formula & space group & theory & result \\
\hline
tetragonal CaCrS$_4$ & #141 & PBEsol & cell volume 568.0 Å³; number of atoms in the cell 24 \\
tetragonal Pd$_2$Si$_4$TiZr & #99 & r2SCAN+SOC & volume of the conventional unit cell 123.9 Å³; number of formula units Z 1 \\